Simulation summary

r²SCAN gives orthorhombic SrZn₅Ga₇ (space group #44) a free-carrier plasma energy without interband screening of 6.50 eV, a minimum Drude plasma frequency over polarization directions of 6.24 eV, a position of the lowest plasmon resonance of 12.96 eV, a −ε1/ε2 at 633 nm of 1.1, a solar-weighted absorptance of an optically thick sample of 17 % and a light transmittance τv of a 10 nm layer of 11 %. HSE gives monoclinic Li₃Sr₂MoO₆ (space group #12) a calculated bandgap energy of 1.85 eV. PET-OMat-S (machine-learned potential) predicts that cubic MoMnFeAl (space group #216) has a heat of formation of -0.23 eV atom⁻¹. r²SCAN predicts that Au2InGaO6 (space group C2/c) has an rms displacement of Au along the a axis at 298 K of 0.055 Å, an rms displacement u_rms of Au along [010] at T = 298 K of 0.060 Å, an Au c-axis RMS displacement at 298 K of 0.069 Å, an rms displacement of In along the a axis at 298 K of 0.068 Å, an rms displacement u_rms of In along [010] at T = 298 K of 0.112 Å and an In c-axis RMS displacement at 298 K of 0.074 Å. LAK predicts that Mo2N (space group Pmmn) has a density of states within about 0.4 eV of the Fermi energy of 0.368 states/eV per atom. r²SCAN+rVV10 predicts that Fr2NaGdCl6 (space group Fm-3m) has a cell volume per atom of 31.1 Å³ per atom. r²SCAN predicts that monoclinic Mg₆IrAg₃ (space group #11) has a cell volume per atom of 17.8 Å³ per atom. HSE06 + spin-orbit coupling predicts that electron carriers in cubic Cu₃AsS₄ (space group #215) has a thermopower S with 1e+18 carriers/cm³ at 600 K of 47 μV/K, a thermopower S with 1e+19 carriers/cm³ at 600 K of 46 μV/K, a thermopower S with 1e+20 carriers/cm³ at 600 K of 38 μV/K and a thermopower S with 1e+21 carriers/cm³ at 600 K of -20 μV/K. GGA-PBEsol gives tetragonal La₅Cd₂Sn (space group #140) (-3.6% equibiaxial strain in (001)) a cell volume per atom of 30.0 Å³ per atom. r²SCAN+U predicts that monoclinic Mn₄SnO₈ (space group #12) has an elastic constant C46 of 0.4 GPa. r²SCAN+rVV10 predicts that the Ia3̄ Lu₂O₃(110)/Fm3̄m HfO₂(110) interface has a work of separation (WoS) of 3.53 J m-2, a shortest nearest-neighbour distance across the interface of 2.06 Å and an interface dipole Δ of -0.814 eV. r²SCAN+SOC predicts that cubic MoFe₄Au (space group #216) (+2% equibiaxial strain in (001)) (remark: doubtful: the result may owe much to the strain of another method's geometry) has a magnetic moment of 1.28 μ_B/atom.